Computed values

| formula | symmetry | theory | result |
|---|---|---|---|
| GaInPtCa2As3 | P-3m1 | r2SCAN+rVV10 | volume of the unit cell 377.8 Å³; number of formula units Z 2 |
| Al2Ga2La | I4/mmm | DFT-r2SCAN | conventional cell volume (10 atoms) 202.7 Å³ |
| Zr2SiGe3 | Amm2 | PET-MAD-S 1.6 (machine-learned potential) | volume of the unit cell 212.2 Å³; number of formula units Z 2; volume per atom 17.68 Å³ |
| ZrSi6C3Ge4 | Imm2 | PET-OMAD-S (machine-learned potential) | cell volume (Z = 2) 458.9 Å³ |
| NiAs-type SnPt | - | DFT-r2SCAN | volume of the conventional unit cell 81.38 Å³; number of formula units Z 2 |
| Sc2C3N6 | R-3c | SevenNet-l3i5 (machine-learned potential) | conventional cell volume (hexagonal axes, Z = 6) 915.7 Å³ |
| brownmillerite In2Sr2O5 | - | DFT-HSE06 | volume of the unit cell (Z = 4) 559.8 Å³ |
| sylvanite (AgAuTe4) | - | PET-OMAD-S (machine-learned potential) | unit cell volume (12 atoms) 317.2 Å³ |